Computed values

Crystal  Space group  Functional  Result
La9Co2In3  P-3m1  r2SCAN  energy above hull (E_hull) 29 meV per atom; E_coh 4.05 eV per atom; Fermi-level density of states 0.84 per eV per atom; band-structure Sommerfeld coefficient γ_band 27.6 mJ/(mol K²); density 6.50 g/cc
CaIr2O6  Pnma  r2SCAN  energy above hull (E_hull) 4 meV per atom; E_coh 5.12 eV per atom; Fermi-level density of states 0.28 per eV per atom; band-structure Sommerfeld coefficient γ_band 5.85 mJ/(mol K²); density 8.23 g/cc; formation energy with SOC -1.442 eV per atom
Cs2TlZn3F12  R-3m  r2SCAN  energy above hull (E_hull) 0.0 meV per atom; E_coh 3.51 eV per atom; Fermi-level density of states 0.21 per eV per atom; band-structure Sommerfeld coefficient γ_band 8.8 mJ/(mol K²); density 5.05 g/cc; formation energy with SOC -2.477 eV per atom
Fe2Ir3Zn  P4/mmm  r2SCAN  energy above hull (E_hull) 20 meV per atom; E_coh 5.57 eV per atom; Fermi-level density of states 0.34 per eV per atom; band-structure Sommerfeld coefficient γ_band 4.80 mJ/(mol K²); density 15.35 g/cc; formation energy with SOC -0.193 eV per atom
inverse Heusler Fe2CrGa  -  r2SCAN  energy above hull (E_hull) 111 meV per atom; E_coh 3.91 eV per atom; Fermi-level density of states 0.80 per eV per atom; band-structure Sommerfeld coefficient γ_band 7.52 mJ/(mol K²); density 7.65 g/cc
Pt2ZrIn  P63/mmc  r2SCAN  energy above hull (E_hull) 10 meV per atom; E_coh 5.82 eV per atom; Fermi-level density of states 0.52 per eV per atom; band-structure Sommerfeld coefficient γ_band 4.92 mJ/(mol K²); density 13.21 g/cc; formation energy with SOC -0.940 eV per atom
CaPdAl9  P63/mmc  r2SCAN  energy above hull (E_hull) 40 meV per atom; E_coh 3.77 eV per atom; Fermi-level density of states 0.31 per eV per atom; band-structure Sommerfeld coefficient γ_band 8.0 mJ/(mol K²); density 3.21 g/cc
SrNi4Sn2  I4/mcm  r2SCAN  energy above hull (E_hull) 17 meV per atom; E_coh 4.13 eV per atom; Fermi-level density of states 0.66 per eV per atom; band-structure Sommerfeld coefficient γ_band 10.92 mJ/(mol K²); density 7.84 g/cc; formation energy with SOC -0.287 eV per atom
Y2Au6Zn  P-3m1  r2SCAN  energy above hull (E_hull) 67 meV per atom; E_coh 4.00 eV per atom; Fermi-level density of states 0.36 per eV per atom; band-structure Sommerfeld coefficient γ_band 7.56 mJ/(mol K²); density 13.15 g/cc; formation energy with SOC -0.644 eV per atom
LaEuSe2  R-3m  r²SCAN+rVV10  energy above hull (E_hull) 10 meV per atom; E_coh 5.31 eV per atom; Fermi-level density of states 0.43 per eV per atom; band-structure Sommerfeld coefficient γ_band 4.04 mJ/(mol K²); density 6.68 g/cc
CaPdCu2Si  Imm2  r2SCAN  energy above hull (E_hull) 96 meV per atom; E_coh 4.13 eV per atom; Fermi-level density of states 0.40 per eV per atom; band-structure Sommerfeld coefficient γ_band 4.75 mJ/(mol K²); density 6.02 g/cc
BaSrMnZn2As2O2  I4mm  r2SCAN  energy above hull (E_hull) 25 meV per atom; E_coh 3.94 eV per atom; Fermi-level density of states 0.06 per eV per atom; band-structure Sommerfeld coefficient γ_band 1.17 mJ/(mol K²); density 5.90 g/cc